Computed values

r2SCAN shifted to the HSE06 gap predicts that monoclinic Ba2PaPuO6 in #14 has a refractive index at long wavelengths of 2.02, an electronic permittivity of 4.08, a refractive index at 589 nm of 2.08, a birefringence at long wavelengths of 0.029, a birefringence at 589 nm of 0.037 and a Abbe number of 17. r2SCAN with HSE06 band edges gives MoIr3 on Ge(110) (remark: this method failed its lab check) an electron barrier of 0.28 eV and a hole barrier of 0.37 eV.